crystal; symmetry; method; ΔE_f [eV per atom]
Mn3CoRu2As3; Amm2; r2SCAN; -0.34